TlSrYCl6 (P-31c, #163) was studied in r²SCAN+rVV10, where its calculated band-gap energy equals 4.62 eV. Ca4Cu4TeSSe4 (P-1) was studied in HSE, where its calculated band-gap energy equals 1.76 eV.